Calculated properties

r2SCAN+rVV10 run on ordered Cs0.25Rb0.5K0.25I in P2/m, No. 10 finished: energy above hull = 21 meV/atom, cohesive energy = 2.86 eV/atom, density = 3.58 g/cm³, formation energy with spin-orbit coupling = -1.695 eV/atom
HSE06 run on CaMg2As2 in P-3m1, No. 164, H_i finished: transition level above valence band (+1/-1) = 0.94 eV, transition level below conduction band (+1/-1) = 0.97 eV
r²SCAN run on LaPd2Zn9 in I41/amd, No. 141 finished: permittivity at 633 nm (ε1) = -11, permittivity at 633 nm (ε2) = 21
r2SCAN + spin-orbit coupling run on ordered Cs0.5Rb0.5EuBi in P4mm, No. 99 finished: orbital moments (spins along c, Eu) = -0.063 μB